Q: What does DFT-r2SCAN give for a-SiO2/largely crystalline HfO2 with a layer of (Al,Sc)Ox, Al:Sc = 75:25 (remark: a learned potential made the glass)?
A: The ΔVT is 0.098 V, the added stack thickness Δt is 1.987 Å and the ΔE per cation vs. crystalline oxide is 0.401 eV.

Task: estimate the DFT-r2SCAN result for a-SiO2/largely crystalline HfO2 with a layer of (Li,Pr)Ox, Li:Pr = 75:25 (remark: a learned potential made the glass).
Answer: ΔVT -0.906 V, added stack thickness Δt 1.416 Å and ΔE per cation vs. crystalline oxide -0.600 eV